compound, symmetry, functional, result
rhombohedral RbErS₂(0001)/orthorhombic SrZnO₂(001) interface, -, r2SCAN+rVV10, work of separation 0.333 J m-2; smallest cross-interface atomic separation 2.90 Å; interfacial dipole -1.55 eV
yttrium platinum germanide Y₃PtGe₃, C2/m, r²SCAN, ΔEf -1.1 eV/atom
CrV₆Sb₃O₂₄, R3, r2SCAN+U, mean Cr Bader volume 7.5 Å³; mean V Bader volume 7.6 Å³; mean Sb Bader volume 8.7 Å³; mean O Bader volume 16.9 Å³
LiGaSTe, I2₁2₁2₁, r²SCAN, softest optical mode frequency at q = 0 (negative if unstable) 74.75 cm^-1